Calculated properties

## BaCu2GeS4 in P3121
r2SCAN meta-GGA results
rms displacement at 298 K (Ba, c): 0.093 Å
rms displacement at 298 K (Ba, perpendicular to c): 0.100 Å
rms displacement at 298 K (Cu, c): 0.131 Å
rms displacement at 298 K (Cu, perpendicular to c): 0.120 Å
rms displacement at 298 K (Ge, c): 0.083 Å
rms displacement at 298 K (Ge, perpendicular to c): 0.084 Å

## Li2CdGeO4 in Pmn21
r2SCAN meta-GGA results
rms displacement at 298 K (Li, a): 0.108 Å
rms displacement at 298 K (Li, b): 0.105 Å
rms displacement at 298 K (Li, c): 0.108 Å
rms displacement at 298 K (Cd, a): 0.084 Å
rms displacement at 298 K (Cd, b): 0.110 Å
rms displacement at 298 K (Cd, c): 0.104 Å

## monoclinic lithium zirconium oxide Li$_6$Zr$_2$O$_7$ in C2/c, #15
r2SCAN meta-GGA results
rms displacement at 298 K (O, a): 0.095 Å
rms displacement at 298 K (O, b): 0.092 Å
rms displacement at 298 K (O, c): 0.093 Å

## hexagonal calcium molybdenum oxide Ca$_2$Mo$_3$O$_8$ in P6$_3$mc, #186
r2SCAN+U results
rms displacement at 298 K (Ca, c): 0.095 Å
rms displacement at 298 K (Ca, perpendicular to c): 0.085 Å
rms displacement at 298 K (Mo, c): 0.087 Å
rms displacement at 298 K (Mo, perpendicular to c): 0.066 Å
rms displacement at 298 K (O, c): 0.102 Å
rms displacement at 298 K (O, perpendicular to c): 0.084 Å

## monoclinic Ba$_2$TiOF$_6$ in Cc, #9
r2SCAN meta-GGA results
rms displacement at 298 K (Ba, a): 0.094 Å
rms displacement at 298 K (Ba, b): 0.096 Å
rms displacement at 298 K (Ba, c): 0.090 Å
rms displacement at 298 K (Ti, a): 0.082 Å
rms displacement at 298 K (Ti, b): 0.084 Å
rms displacement at 298 K (Ti, c): 0.074 Å

## monoclinic bismuth ruthenium oxide BiRuO$_4$ in C2/c, #15
r2SCAN meta-GGA results
rms displacement at 298 K (Bi, a): 0.097 Å
rms displacement at 298 K (Bi, b): 0.069 Å
rms displacement at 298 K (Bi, c): 0.083 Å
rms displacement at 298 K (Ru, a): 0.058 Å
rms displacement at 298 K (Ru, b): 0.058 Å
rms displacement at 298 K (Ru, c): 0.055 Å

## tetragonal ordered Hf$_{0.25}$Zr$_{0.75}$O$_2$ in I-42m, #121
r2SCAN meta-GGA results
rms displacement at 298 K (Hf, c): 0.069 Å
rms displacement at 298 K (Hf, perpendicular to c): 0.066 Å
rms displacement at 298 K (Zr, c): 0.066 Å
rms displacement at 298 K (Zr, perpendicular to c): 0.065 Å
rms displacement at 298 K (O, c): 0.074 Å
rms displacement at 298 K (O, perpendicular to c): 0.085 Å

## stannite CuZn$_2$GaSe$_4$ in I-42m, #121
r2SCAN meta-GGA results
rms displacement at 298 K (Se, c): 0.094 Å
rms displacement at 298 K (Se, perpendicular to c): 0.094 Å